barium triselenide (BaSe3) in C2/m, No. 12 / r2SCAN+rVV10 / energy above the convex hull 82 meV atom⁻¹ / cohesive energy Ec 3.77 eV atom⁻¹ / density of states at the Fermi level 0.08 per eV per atom / Sommerfeld constant without mass enhancement 0.76 mJ/(mol K²) / mass per unit volume 5.38 g/cm3 [experimental value: BaSe3 (BaS3 type, P-421m): density 5.52 g/cm³ (X-ray powder diffraction)]
WVO4 in I41md, No. 109 / PBEsol+DMFT / electronic specific-heat coefficient γ 9.996 mJ/(mol K²)